Calculated properties

With WC, we obtain for HoGa2 (space group Fd-3m) a density of states within about 0.2 eV of the Fermi level of 5.321 states/eV per atom, a spin polarisation near the Fermi level of -89.87 % and a largest spin moment on one atom of 3.552 μB. In experiments on HoGa2 (P6/mmm), the ordered moment is 9.5 μB (for Ho, 4.2 K). With r²SCAN, we obtain for Mo2Nb3Ta2 (space group R-3m, No. 166) an electron phonon coupling lambda of 0.66, a three lowest branches share of lambda of 28 %, a superconducting temperature of 3.8 K, a superconducting temperature anisotropic of 4.1 K, a superconducting temperature by McMillan's formula of 4.2 K and a superconducting temperature by Allen and Dynes formula of 4.3 K. With r²SCAN, we obtain for Au8AlSn2 (space group C2/m) a field gradient Vzz (Al) of -1.57 ×10²¹ V/m², a field gradient's asymmetry (Al) of 0.79, a quadrupole coupling size (Al) of 5.57 MHz, a highest NQR line (Al) of 1.52 MHz, a field gradient Vzz (Sn) of 7.84 ×10²¹ V/m² and a field gradient's asymmetry (Sn) of 0.22. With r²SCAN + spin-orbit coupling, we obtain for hole-type charge carriers in As4Se3 (space group R-3m, No. 166) (remark: The undoped crystal's own electrons and holes change the coefficient by 10 μV/K or more up to 10¹⁹ per cm³ at 300 K, up to 10²⁰ at 600 K and up to 10²⁰ at 900 K, and the second set's often at heavier doping and lower temperature too. Those values, of which some even have their sign reversed, hang on the gap, and on giving electrons and holes the same relaxation time. r2SCAN usually makes a gap too narrow. HSE06 gives these bands a gap of 0.14 eV) a Seebeck coefficient at 600 K (doping 1e+18 per cm³) of -21 μV/K, a Seebeck coefficient at 600 K (doping 1e+19 per cm³) of 11 μV/K, a Seebeck coefficient at 600 K (doping 1e+20 per cm³) of 96 μV/K and a Seebeck coefficient at 600 K (doping 1e+21 per cm³) of 26 μV/K. Calculations on Ni2BaSb2 (space group P2_1/m, No. 11) with r²SCAN yield a wavelength (dip in reflectance) of 540 nm and a reflectance (dip in reflectance) of 31 %. With r²SCAN, we obtain for yuanjiangite (SnAu) an interband ε2 (3 eV) of 8.1 and an interband ε2 (5 eV) of 3.5. With r²SCAN, we obtain for CuRuMn2 (space group P4/mmm, No. 123) a largest atomic moment of 3.66 μB, a magnetisation of 0.00 T, a size of the spin polarisation at Fermi level of 0.00 % and a lead of parallel spins over the best other order of -178 meV per magnetic atom. Calculations on Ni4CaAs3 (space group P4/mmm, No. 123) with r²SCAN yield an interband ε2 (3 eV) of 9.8 and an interband ε2 (5 eV) of 6.9. With r²SCAN, we obtain for La4O4Se2S (space group Amm2, No. 38) a bulk modulus of 83 GPa. Calculations on BaGdAgPo3 (space group Cmcm) with r²SCAN+rVV10 yield a field gradient Vzz (Ba) of -2.52 ×10²¹ V/m², a field gradient's asymmetry (Ba) of 0.14, a quadrupole coupling size (Ba) of 14.4 MHz, a highest NQR line (Ba) of 7.21 MHz, a field gradient Vzz (Gd) of 3.10 ×10²¹ V/m² and a field gradient's asymmetry (Gd) of 0.80. With r²SCAN, we obtain for Ga3PdRh2Sc3 (space group P-62m, No. 189) a field gradient Vzz (Pd) of 5.11 ×10²¹ V/m², a field gradient's asymmetry (Pd) of 0.00, a quadrupole coupling size (Pd) of 81.5 MHz, a highest NQR line (Pd) of 24.5 MHz, a field gradient Vzz (Ga) of 4.04 ×10²¹ V/m² and a field gradient's asymmetry (Ga) of 0.34. With r²SCAN+rVV10, we obtain for CuZn(110) on W5Si3(101) (W5Si3 structure) a work of separation of 3.11 J/m², a work of adhesion (at most twice the metal's surface energy) of 3.11 J/m², a contact angle of 23 degrees and a spacing of 1.94 Å. With r²SCAN, we obtain for the (111) surface of B2 MnZn (space group Pm-3m) (ending in half a plane of Mn over Zn) a surface energy of 1.6 J/m2. Calculations on Au2PdSr2Ba2 (space group C2/m, No. 12) with r²SCAN yield an electrons per atom (filled shells, Ba 5p) of 6.0, a band centre from the Fermi level (filled shells, Ba 5p) of -14.10 eV, an electrons per atom (filled shells, Pd 4d) of 9.7, a band centre from the Fermi level (filled shells, Pd 4d) of -2.83 eV, an electrons per atom (filled shells, Au 5d) of 9.9 and a band centre from the Fermi level (filled shells, Au 5d) of -4.62 eV. Calculations on ThCs2Br4Cl2 (space group C2/m, No. 12) with r²SCAN+rVV10 yield a band centre from the valence band top (filled shells, Br 4p) of -0.96 eV, an electrons per atom (filled shells, Cl 3p) of 5.5 and a band centre from the valence band top (filled shells, Cl 3p) of -1.52 eV. Calculations on CeRuIn2 (space group Cmcm) with r²SCAN yield a colour CIELAB (L*) of 76, a colour CIELAB (a*) of 1, a colour CIELAB (b*) of 4 and a colour CIELAB (C*) of 4.